r2SCAN run on Sc4NSe2S (P2/m, No. 10) finished: modulus of elasticity in shear = 74.7 GPa, Young's modulus (Y) = 182 GPa, Poisson ratio (ν) = 0.22, mass density = 4.60 g/cm³, bulk modulus = 109 GPa, Ranganathan–Ostoja-Starzewski anisotropy index = 0.19